With r2SCAN, we obtain for Ba2Pd6SnP in R-3m, No. 166 an energy above hull of 9 meV/atom, a cohesive energy of 4.28 eV/atom, a states at Fermi level of 0.42 per eV per atom, an unenhanced Sommerfeld coefficient of 10.0 mJ/(mol K²), a density of 7.95 g/cm³ and a formation energy with spin-orbit coupling of -0.739 eV/atom.
Calculations on NaAu2Ga in Pnma, No. 62 (element: Na) with PBEsol, harmonic, at constant volume yield a harmonic heat capacity at 298 K by PBEsol of 96.4 J/(mol K).
With r2SCAN, we obtain for fluorite-type Al2Cu in Fm-3m a lowest optical phonon at the zone centre (negative if imaginary) of 268.7 cm⁻¹, a mean linear thermal expansion coefficient at 300 K of 11.31 10⁻⁶/K, a mean Grüneisen parameter at 300 K of 1.513, a heat capacity at constant pressure at 300 K of 68.64 J/(mol K) and an entropy at 298.15 K of 75.00 J/(mol K). In experiments on Al2Cu (I4/mcm), the linear thermal expansion coefficient is 16.1 10⁻⁶/K and the heat capacity is 73.56 J/(mol K) (290 to 373 K, mean over 17-100 C).
Calculations on ZrFeIn5 in P4/mmm with r2SCAN yield an energy above hull of 86 meV/atom, a cohesive energy of 3.32 eV/atom, a states at Fermi level of 0.41 per eV per atom, an unenhanced Sommerfeld coefficient of 6.79 mJ/(mol K²) and a density of 7.97 g/cm³.
With PBEsol+DMFT, we obtain for TiNiPt5 in P4/mmm, No. 123 an electronic heat capacity coefficient γ of 33.908 mJ/(mol K²).
Calculations on Y6Al2ON in Fm-3m, No. 225 with r2SCAN yield an energy above hull of 0.0 meV/atom, a cohesive energy of 5.24 eV/atom, a states at Fermi level of 0.48 per eV per atom, an unenhanced Sommerfeld coefficient of 11.3 mJ/(mol K²) and a density of 4.81 g/cm³.
With r2SCAN, we obtain for TiPd2Cu in I4/mmm, No. 139 an energy above hull of 0.0 meV/atom, a cohesive energy of 4.73 eV/atom, a states at Fermi level of 0.46 per eV per atom, an unenhanced Sommerfeld coefficient of 4.36 mJ/(mol K²) and a density of 9.57 g/cm³.
With r2SCAN, we obtain for La2Rh5SnB2 in P4/mbm, No. 127 an energy above hull of 50 meV/atom, a cohesive energy of 5.80 eV/atom, a states at Fermi level of 0.31 per eV per atom, an unenhanced Sommerfeld coefficient of 7.4 mJ/(mol K²), a density of 9.78 g/cm³ and a formation energy with spin-orbit coupling of -0.724 eV/atom.
Calculations on Fe3Al2 in Fdd2, No. 43 with PBEsol+DMFT yield an electronic heat capacity coefficient γ of 62.20 mJ/(mol K²).
Calculations on Au4Al with Pt substituted for 8 of the 16 Au atoms and Ga for 1 of the 4 Al atoms with r2SCAN (remark: it fails the test of stability) yield a volume change on forming from the elements of -2.12 %, a heat of formation of -0.358 eV/atom and an energy above competing phases of 0.13 eV/atom.
Calculations on In4PAsSb2 in P-42m, No. 111 with PET-OMAD-S (machine-learned potential) yield a lowest optical phonon at the zone centre (negative if imaginary) of 43.80 cm⁻¹, a mean linear thermal expansion coefficient at 300 K of 5.292 10⁻⁶/K, a mean Grüneisen parameter at 300 K of 0.589, a heat capacity at constant pressure at 300 K of 190.80 J/(mol K) and an entropy at 298.15 K of 326.16 J/(mol K).
Calculations on TiAg2Al in P4/mmm with PBEsol+DMFT yield an electronic heat capacity coefficient γ of 13.040 mJ/(mol K²).